Computed values

Q: What does Boltzmann equation in r2SCAN+U give for Mg<sub>4</sub>NiO<sub>5</sub> (R-3m, #166) (temperature: 300) (remark: without scattering by spins)?
A: The average lattice thermal conductivity at 300 K (r2SCAN+U) is 20.8 W/(m K), the lattice thermal conductivity along the least conductive direction at 300 K (BTE, r2SCAN+U) is 12.46 W/(m K) and the κ<sub>L</sub>,max/κ<sub>L</sub>,min at 300 K from the r²SCAN+U phonon BTE is 2.00.